Calculated properties

compound	symmetry	method	m_e* [m_e]
Ga7PSb6	I-4m2	HSE	0.05